First-principles data

LiCeCu2P2 (P-3m1) by r2SCAN meta-GGA => site moments (Ce) 0.94 μB